Within r²SCAN, CeCo12B6 (space group R-3m) is found to have an E_f of -0.26 eV per atom.